DFT results

Crystal	Symmetry	Case	Method	Remark	Result
orthorhombic TaTiMo2	Cmm2, #35	-	DFT-PBEsol	without LO-TO splitting	highest phonon wavenumber at q = 0 (without LO–TO splitting) 234 1/cm
cubic YMg	Pm-3m, #221	cell parameters taken from YIr	TPSS	-	theoretical VBM–CBM gap 0.00 eV
monoclinic BeHCl	P2_1/c, #14	-	r²SCAN+rVV10	-	atomic volume 14.5 Å³ per atom
fluorite-type mercuric fluoride	-	under an applied pressure of 1.5 GPa	TPSS	-	theoretical smallest valence-to-conduction band gap at the same k-point 1.116 eV